Formula & Space group & Method & Volume of the conventional unit cell (16 atoms) [Å³] \\
\hline
ZnBi & Pbca & PET-OMat-S (machine-learned potential) & 452.4 \\